Calculated properties

rhodium iridium sulfide Rh2IrS6 (space group C2/m, #12)
functional: DFT (r2SCAN)
imaginary part of the dielectric constant due to interband transitions at 0.5 eV: 3.9
imaginary part of the dielectric constant due to interband transitions at 0.75 eV: 14
imaginary part of the dielectric constant due to interband transitions at 1 eV: 15
imaginary part of the dielectric constant due to interband transitions at 1.25 eV: 12
imaginary part of the dielectric constant due to interband transitions at 1.5 eV: 11
imaginary part of the dielectric constant due to interband transitions at 2 eV: 13

SrZn(SeO3)2 (space group P2_1/c, #14)
functional: DFT (r2SCAN)
ΔHf: -1.6 eV atom⁻¹